Calculated properties

crystal & symmetry & theory & bulk elastic modulus [GPa] \\
\hline
Be3Zr2O7 & #113 & r2SCAN & 200 \\
ZrTi2NiPd3As4 & #6 & r2SCAN & 139 \\
Ti3Tc2Sn & #123 & r2SCAN & 172 \\
CoZrO3 & #148 & rigid-ion Morse (force field) & 143 \\
Ti2V2W3 & #166 & SevenNet-0 (machine-learned potential) & 210 \\
Sr2CdO3 & #71 & PBEsol & 104 \\
Zr3TaC4 & #65 & r2SCAN & 257 \\
ScFe6P4 & #187 & r2SCAN & 132 \\
RaGa2H6 & #160 & PET-MAD-S 1.6 (machine-learned potential) & 16 \\
TiTa2Si6 & Cmcm & r2SCAN+rVV10 & 158 \\
Fe3Co4Al & #166 & r2SCAN & 206 \\
ordered Zr0.5Ti0.5N & #123 & r2SCAN & 272 \\
GdNi4P2 & #136 & r2SCAN & 178 \\
TiSiC2 & #160 & PET-MAD-S 1.6+D3(BJ) (machine-learned potential) & 189 \\
DyCoSi & Pnma & r2SCAN & 96 \\
Ti2WPd & #225 & PBEsol & 197 \\
CdSb & Pbca & r2SCAN+rVV10 & 50 \\
Zr3Fe3CuGe2 & P-62m & r2SCAN & 137 \\
MoRu2 & Cmcm & r2SCAN & 310 \\
Zr5Au3 & P4/mmm & r2SCAN & 130 \\
WMnAl & #107 & r2SCAN & 178 \\
La5Rh & #12 & r2SCAN & 26 \\
C12H8N2O6U & #9 & r2SCAN+rVV10 & 16 \\
WIr5 & Cmmm & PBEsol & 376 \\